Computed values

Ca2Sc3Ge2Si3 (Cmcm); PBE; cell volume V 824.8 Å³; number of atoms in the cell 40
CaCl2-type CaBr2; r2SCAN+rVV10; volume of the unit cell (6 atoms) 192.8 Å³; volume per atom 32.13 Å³